Calculated properties

In$_{2}$BiSbO$_{8}$ (Immm, orthorhombic) by MACE-MPA-0 (machine-learned potential) → volume of the conventional unit cell (24 atoms) 320.9 Å³
AgAl$_{3}$ (R$\bar{3}$m, rhombohedral) by DFT (PBEsol) → volume of the conventional unit cell (hexagonal axes) 195.3 Å³, number of atoms in the cell 12
ordered CdTe$_{0.25}$Se$_{0.5}$S$_{0.25}$ (Cm, monoclinic) by DFT (PBEsol) → volume of the conventional unit cell (32 atoms) 919.8 Å³, volume per atom 28.74 Å³
In$_{3}$GaP$_{3}$Sb (Pmm2, orthorhombic) by PET-MAD-S 1.6 (machine-learned potential) → volume of the conventional unit cell 209.4 Å³, number of formula units Z 1
NbNiSi (I4/mmm) by MACE-MPA-0 (machine-learned potential) → volume of the conventional unit cell 163.3 Å³, number of atoms in the cell 12, volume per atom 13.61 Å³
NiAs-type TiS by OFR2 → volume of the conventional unit cell 58.35 Å³, number of formula units Z 2, volume per atom 14.59 Å³
SrZrO$_{3}$ (P4/mbm, tetragonal) by MACE-MPA-0 (machine-learned potential) → volume of the conventional unit cell 144.4 Å³, number of atoms in the cell 10
GeSi$_{2}$O$_{6}$ (C2/c, monoclinic) by DFT (r2SCAN) → volume of the conventional unit cell 502.9 Å³, number of atoms in the cell 36
cubic InP (F$\bar{4}$3m, cubic) by revPBE → volume of the conventional unit cell (Z = 4) 215.7 Å³
CsHgPaBr6 (P-31c) by r2SCAN+rVV10 → volume of the conventional unit cell (Z = 2) 729.7 Å³, volume per atom 40.54 Å³
ScInZr2O4 (Cmmm) by rMS-RPBEl → volume of the conventional unit cell 215.3 Å³, number of atoms in the cell 16
AgAu$_{3}$In$_{4}$N$_{4}$I$_{4}$ (C2, monoclinic) by PET-MAD-S 1.6 (machine-learned potential) → volume of the conventional unit cell 777.5 Å³, number of formula units Z 2